Calculated properties

- Cs2Mo3Te4 (space group Pm-3m): r2SCAN, harmonic, at constant volume harmonic heat capacity at 298 K by r2SCAN 214.2 J/(mol K)
- monoclinic LaSbF8 (space group No. 11): DFT (r2SCAN) entropy of lattice vibrations at 50 K 33 J/(mol K), entropy of lattice vibrations at 100 K 89 J/(mol K), entropy of lattice vibrations at 200 K 189 J/(mol K), entropy of lattice vibrations at 298 K 267 J/(mol K), entropy of lattice vibrations at 600 K 423 J/(mol K), entropy of lattice vibrations at 1000 K 547 J/(mol K)
- Sr2MgAu4Ga3 (space group P-4m2): DFT (r2SCAN) E_hull 14 meV atom⁻¹, cohesive energy of the solid 3.40 eV/atom, density of states at the Fermi level 0.53 per eV per atom, Sommerfeld constant without mass enhancement 12.4 mJ/(mol K²), D_calc 9.08 g/cm^3, formation energy with SOC -0.668 eV/atom
- tetragonal Nd2Fe2O3Se2 (space group No. 139): DFT (r2SCAN) entropy of lattice vibrations at 50 K 27.9 J/(mol K), entropy of lattice vibrations at 100 K 90.0 J/(mol K), entropy of lattice vibrations at 200 K 193.5 J/(mol K), entropy of lattice vibrations at 298 K 269.1 J/(mol K), entropy of lattice vibrations at 600 K 415.8 J/(mol K), entropy of lattice vibrations at 1000 K 527.4 J/(mol K)